Be$_{2}$Al$_{3}$BO$_{8}$ in P2$_{1}$/m was studied in r²SCAN, where its bulk modulus equals 240 GPa.
Sc$_{4}$IrPt$_{2}$Zn in R$\bar{3}$m was studied in r²SCAN, where its bulk modulus equals 136 GPa.
Within LAK, Pb$_{5}$Ge$_{3}$O$_{11}$ in P3 is found to have a bulk modulus of 39 GPa. Experimentally, it has a bulk modulus of 39.51 GPa (trigonal, single crystal, 298 K, Hill average of single-crystal constants, adiabatic, ultrasonic pulse).
C$_{10}$H$_{12}$F$_{2}$O$_{2}$S in P2$_{1}$ was studied in r²SCAN+rVV10, where its bulk modulus equals 13 GPa.
Ti$_{3}$Rh$_{2}$IrGa$_{3}$ in P$\bar{6}$2m was studied in r²SCAN, where its bulk modulus equals 185 GPa.
Within r²SCAN+rVV10, Pb15RuTe24 in P1 is found to have a bulk modulus of 29 GPa.
Within r²SCAN, ErPd2In in Fm-3m is found to have a bulk modulus of 120 GPa.
Within r²SCAN+rVV10, Na$_{7}$AgPd$_{4}$Te$_{8}$ in Cm is found to have a bulk modulus of 32 GPa.